First-principles data

At the r²SCAN level, ZnNb$_4$Se$_8$ (P6$_3$/mmc, #194) shows a cell volume of 550.4 Å³ and a number of formula units Z of 2.

At the r²SCAN level, Sr$_2$Pt$_4$ZnSb$_3$ (P$\bar{4}$m2, #115) shows a volume of the unit cell (10 atoms) of 223.5 Å³.

According to LDA, Pb$_2$Sn$_2$S$_3$Se (Cm, #8) has a unit cell volume of 402.2 Å³ and a number of formula units Z of 2.

According to r²SCAN, CaCu$_2$O$_3$ (Pmmn, #59) has a conventional cell volume (12 atoms) of 146.2 Å³.

According to PET-OMat-S (machine-learned potential), Hf$_2$N (Pnnm, #58) (remark: doubtful: it relaxed to a cell whose proportions differ from the given one's by over 8%) has a cell volume of 92.95 Å³ and a number of atoms in the cell of 6.

According to r²SCAN, K$_2$Hg$_6$Sn (P$\bar{3}$m1, #164) has a cell volume of 261.1 Å³, a number of formula units Z of 1 and a volume per atom of 29.01 Å³.

According to r²SCAN, Cr2NiIn (F-43m) has a unit cell volume of 238.7 Å³, a number of formula units Z of 4 and a volume per atom of 14.92 Å³.

According to r²SCAN, SrAg$_2$Pt (Cmcm, #63) has a cell volume (16 atoms) of 353.0 Å³.